{"formula": "Pd3Co6Mn2V", "sg": "R-3m", "xc": "DFT-PBE", "remark": "another spin order may be lower", "net moment [μB/formula unit]": 12.2}
{"formula": "Co13Fe2", "sg": "P-1", "xc": "DFT-r2SCAN", "net moment [μB/formula unit]": 29.26}
{"formula": "rucklidgeite (PbBi2Te4)", "sg": "R-3m", "xc": "r2SCAN+rVV10", "net moment [μB/formula unit]": 0.00}
{"formula": "SrCuFeO3", "sg": "P2/m", "xc": "DFT-PBEsol", "remark": "another spin order may be lower", "net moment [μB/formula unit]": 3.0}
{"formula": "Fe7Co4Mn3", "sg": "P4/mmm", "xc": "WC", "remark": "another spin order may be lower", "net moment [μB/formula unit]": 28.09}
{"formula": "L10 CuNi", "xc": "DFT-r2SCAN", "net moment [μB/formula unit]": 0.4}
{"formula": "Cs3NaCuSiAs3", "sg": "P-6", "xc": "r2SCAN+rVV10", "net moment [μB/formula unit]": 0.00}
{"formula": "Ba8Cu8O19", "sg": "P1", "xc": "DFT-r2SCAN", "net moment [μB/formula unit]": 1.97}
{"formula": "Fe4RuTa", "sg": "F-43m", "xc": "DFT-HSE06", "net moment [μB/formula unit]": 12.64}
{"formula": "Mo4ErNa5O16", "sg": "I41/a", "xc": "DFT-r2SCAN", "remark": "4f moments left out", "net moment [μB/formula unit]": 0.00}
{"formula": "FeZr2Se2S2", "sg": "Cm", "xc": "DFT (LDA)", "remark": "another spin order may be lower", "net moment [μB/formula unit]": 2.03}
{"formula": "antiperovskite lithium oxide chloride", "xc": "DFT-r2SCAN", "net moment [μB/formula unit]": 0.00}
{"formula": "GaRuNiSc6", "sg": "Immm", "xc": "DFT-r2SCAN", "net moment [μB/formula unit]": 0.00}
{"formula": "rhombohedral barium titanium oxide", "xc": "DFT-r2SCAN", "net moment [μB/formula unit]": 0.00}
{"formula": "CrCaF5", "sg": "C2/c", "xc": "r2SCAN+U", "net moment [μB/formula unit]": 0.00}
{"formula": "NiFe3N", "sg": "Pm-3m", "xc": "DFT-PBEsol", "net moment [μB/formula unit]": 7.56}
{"formula": "Gd11InAl20O48", "sg": "F222", "xc": "DFT-r2SCAN", "remark": "the magnetic order is undecided", "net moment [μB/formula unit]": 7.00}
{"formula": "SrAu2In2", "sg": "Pnma", "xc": "DFT-r2SCAN", "net moment [μB/formula unit]": 0.00}
{"formula": "TiHfYLa2LiO9", "sg": "P-1", "xc": "DFT-r2SCAN", "net moment [μB/formula unit]": 0.00}
{"formula": "Sn15CsTe15I", "sg": "P1", "xc": "DFT-r2SCAN", "net moment [μB/formula unit]": 0.00}
{"formula": "Ni3YP3", "sg": "I4/mmm", "xc": "DFT-r2SCAN", "net moment [μB/formula unit]": 0.00}
{"formula": "Fe3PbSb2", "sg": "P-6m2", "xc": "DFT-r2SCAN", "remark": "another spin order may be lower", "net moment [μB/formula unit]": 8.57}
{"formula": "Bi2Li8Te", "sg": "I4/mmm", "xc": "DFT-r2SCAN", "net moment [μB/formula unit]": 0.00}
{"formula": "SnCd3Li2P4", "sg": "I-42m", "xc": "r2SCAN+rVV10", "net moment [μB/formula unit]": 0.00}
{"formula": "TiCr2", "sg": "Fd-3m", "xc": "DFT-PBEsol", "net moment [μB/formula unit]": 0.00}
{"formula": "ZrSb2O7", "sg": "C2/c", "xc": "DFT-r2SCAN", "net moment [μB/formula unit]": 0.00}
{"formula": "ReBa2O4", "sg": "I4/mmm", "xc": "r2SCAN+rVV10", "net moment [μB/formula unit]": 0.00}
{"formula": "GaNiNd2O6", "sg": "P-1", "xc": "r2SCAN+U", "remark": "4f moments left out", "net moment [μB/formula unit]": 1.0}
{"formula": "GaS (gallium monosulfide)", "sg": "C2/m", "xc": "r2SCAN+rVV10", "net moment [μB/formula unit]": 0.00}
{"formula": "Cu3Be2B2S7", "sg": "C2", "xc": "DFT-PBE", "net moment [μB/formula unit]": 0.66}
{"formula": "Sc2Si", "sg": "Pnma", "xc": "optB86b-vdW", "net moment [μB/formula unit]": 0.00}
{"formula": "MgNiF4", "sg": "Cmmm", "xc": "DFT-r2SCAN", "remark": "other calculations of this phase find no net moment", "net moment [μB/formula unit]": 2.00}